When TiV₃W₈ (P4̄m2, No. 115) is calculated with PBEsol, the conventional cell volume (Z = 1) is 196.6 Å³.